Formula  Space group  Method  Result
C15 ScAl2  Fd-3m  PET-MAD-S 1.6 (machine-learned potential)  cell volume V 427.5 Å³; number of formula units Z 8
GaB6  R-3m  r2SCAN  cell volume (hexagonal axes) 1541 Å³; number of atoms in the cell 168